Calculated properties

Ga4B6O15 (R3) was studied in r²SCAN, where its nearest-neighbour bond length d(B–O) equals 1.35 Å and its nearest-neighbour bond length d(Ga–O) equals 1.91 Å. Au12Ag3Sc (P4/mmm) was studied in r²SCAN, where its nearest-neighbour bond length d(Ag–Au) equals 2.90 Å, its first-neighbor distance r(Au–Au) equals 2.90 Å and its nearest-neighbour bond length d(Sc–Au) equals 2.91 Å. Gd2(CN2)NCl (Cmmm) was studied in r²SCAN, where its nearest-neighbour bond length d(C–N) equals 1.22 Å, its nearest-neighbour bond length d(Gd–N) equals 2.23 Å and its nearest-neighbour bond length d(Gd–Cl) equals 3.16 Å. Within r2SCAN+U, cubic perovskite VRbF3 is found to have a nearest-neighbour bond length d(V–F) of 2.09 Å and a nearest-neighbour bond length d(Rb–F) of 2.96 Å. VFe2KCl8 (P-1) was studied in r2SCAN+U+rVV10, where its nearest-neighbour bond length d(Fe–Cl) equals 2.22 Å, its nearest-neighbour bond length d(V–Cl) equals 2.37 Å and its nearest-neighbour bond length d(K–Cl) equals 3.18 Å. Within r²SCAN, GaNi6Mg5 (Immm) is found to have a nearest-neighbour bond length d(Ni–Ga) of 2.48 Å and a nearest-neighbour bond length d(Mg–Ni) of 2.56 Å. UNa2O4 (Cmmm) was studied in r²SCAN, where its nearest-neighbour bond length d(U–O) equals 1.94 Å and its nearest-neighbour bond length d(Na–O) equals 2.45 Å. Within r²SCAN, Y3Si6N11 (P4bm) is found to have a nearest-neighbour bond length d(Si–N) of 1.67 Å and a nearest-neighbour bond length d(Y–N) of 2.34 Å. Within r²SCAN, Al6IrFe5 (Cmmm) is found to have a nearest-neighbour bond length d(Fe–Al) of 2.54 Å and a nearest-neighbour bond length d(Ir–Al) of 2.56 Å. Pd5Ga6 (Immm) was studied in r²SCAN, where its nearest-neighbour bond length d(Pd–Ga) equals 2.58 Å. Within r2SCAN+rVV10, C8H14CaCl2N6O4 (P-1) is found to have a nearest-neighbour bond length d(Ca–O) of 2.30 Å. Sc5Rh3 (Cmmm) was studied in r²SCAN, where its nearest-neighbour bond length d(Sc–Rh) equals 2.73 Å and its first-neighbor distance r(Sc–Sc) equals 2.89 Å. C29H35NO6 (P1) was studied in r2SCAN+rVV10, where its nearest-neighbour bond length d(C–H) equals 1.08 Å, its nearest-neighbour bond length d(C–O) equals 1.21 Å, its first-neighbor distance r(C–C) equals 1.35 Å and its nearest-neighbour bond length d(C–N) equals 1.41 Å. Within r²SCAN, Li4Sr3As4 (Immm) is found to have a first-neighbor distance r(As–As) of 2.50 Å, a nearest-neighbour bond length d(Li–As) of 2.70 Å, a nearest-neighbour bond length d(Sr–As) of 3.18 Å and a nearest-neighbour bond length d(Li–Sr) of 3.19 Å. Within r²SCAN, YRhCu (Cmcm) is found to have a nearest-neighbour bond length d(Rh–Cu) of 2.61 Å and a nearest-neighbour bond length d(Y–Rh) of 2.81 Å. CuInHfS3 (P21/m) was studied in r²SCAN, where its nearest-neighbour bond length d(Cu–S) equals 2.30 Å, its nearest-neighbour bond length d(Hf–S) equals 2.49 Å and its nearest-neighbour bond length d(In–S) equals 3.15 Å. BaPd2O4 (I41/a) was studied in r²SCAN, where its nearest-neighbour bond length d(Pd–O) equals 1.96 Å and its nearest-neighbour bond length d(Ba–O) equals 2.71 Å. Within r2SCAN+rVV10, RuTaS4 (Amm2) is found to have a nearest-neighbour bond length d(Ru–S) of 2.38 Å and a nearest-neighbour bond length d(Ta–S) of 2.41 Å. Sn2PtY (P4/nmm) was studied in r²SCAN, where its nearest-neighbour bond length d(Pt–Sn) equals 2.63 Å and its nearest-neighbour bond length d(Y–Sn) equals 3.00 Å. Within r²SCAN, In2Rh3Y (P-3m1) is found to have a nearest-neighbour bond length d(Rh–In) of 2.71 Å and a nearest-neighbour bond length d(Y–Rh) of 2.84 Å. Within r2SCAN+rVV10, Tl2CdNpCl8 (P2/m) is found to have a nearest-neighbour bond length d(Cd–Cl) of 2.43 Å, a nearest-neighbour bond length d(Np–Cl) of 2.59 Å and a nearest-neighbour bond length d(Tl–Cl) of 3.09 Å. Within r²SCAN, BaTeF6 (C2/m) is found to have a nearest-neighbour bond length d(Te–F) of 2.08 Å and a nearest-neighbour bond length d(Ba–F) of 2.60 Å. Within r²SCAN, LiPaPt6 (P4/mmm) is found to have a first-neighbor distance r(Pt–Pt) of 2.78 Å, a nearest-neighbour bond length d(Li–Pt) of 2.81 Å and a nearest-neighbour bond length d(Pa–Pt) of 2.85 Å. Within r²SCAN, CoV6Ge (Pm-3) is found to have a first-neighbor distance r(V–V) of 2.28 Å, a nearest-neighbour bond length d(V–Co) of 2.60 Å and a nearest-neighbour bond length d(V–Ge) of 2.63 Å.